CsRb2PuF6 (P21/c); r2SCAN; plutonium site moment: 4.37 μ_B
NbMoNi14 (P4/mmm, #123); r2SCAN; niobium site moment: -0.08 μ_B; molybdenum site moment: -0.05 μ_B
La5Ni2Al (I4/mcm, #140); r2SCAN; nickel site moment: 0.04 μ_B
Y2Co5Ni12 (R-3m, #166); r2SCAN; yttrium site moment: -0.14 μ_B
ZrH2Cl3 (P63/mmc); r²SCAN+rVV10; zirconium site moment: 0.06 μ_B
Co2Ni (C2/m, #12); r2SCAN; nickel site moment: 0.81 μ_B
C22H26Br2CuN2O4 (P-1, #2); r²SCAN+rVV10; nitrogen site moment: 0.05 μ_B; copper site moment: 0.64 μ_B
Ca2NiPt4Si3 (P-4m2); r2SCAN; nickel site moment: 0.36 μ_B
LaMnOTe2 (C2/m, #12); r2SCAN; oxygen site moment: 0.04 μ_B
BaCu(SeO3)2 (P21/c); r²SCAN+U; copper site moment: 0.70 μ_B
Fe4RhIr (C2/m); r2SCAN; rhodium site moment: 1.06 μ_B; iridium site moment: 0.88 μ_B
NaPuMoO4(SO4) (I-4, #82); r2SCAN; plutonium site moment: 4.44 μ_B
K4NiBr6 (R-3c, #167); r²SCAN+U+rVV10; nickel site moment: 1.66 μ_B; bromine site moment: 0.04 μ_B
SrNi2F6 (P-31m); r²SCAN+U; nickel site moment: 1.75 μ_B; fluorine site moment: 0.06 μ_B
Ni7Pd (Fm-3m, #225); r2SCAN; palladium site moment: 0.30 μ_B
SrGaPuO5 (C2/c); r2SCAN; plutonium site moment: 2.71 μ_B
Cs2Ni2US4 (C2/m, #12); r2SCAN; nickel site moment: 0.86 μ_B; uranium site moment: -1.93 μ_B
K2Na2AcO4 (C2/m, #12); r2SCAN; actinium site moment: 0.06 μ_B
KBaRu2O8 (C2/m, #12); r2SCAN; ruthenium site moment: 0.59 μ_B
MnNi3 (I4/mmm, #139); r2SCAN; manganese site moment: 3.53 μ_B; vs experiment: MnNi3 (Cu3Au type, ordered, Pm-3m): ordered moment = 3.18 μB (for Mn, 298 K, neutron diffraction)
BiMnO4 (I41md); r²SCAN+U; manganese site moment: 3.37 μ_B
Hf5FeSb2 (I4/mcm); r2SCAN; iron site moment: 2.52 μ_B
La4ScZn (P4/mmm, #123); r2SCAN; scandium site moment: -0.74 μ_B; zinc site moment: -0.08 μ_B
CsPu2Cl6 (C2/m, #12); r²SCAN+U; plutonium site moment: 5.12 μ_B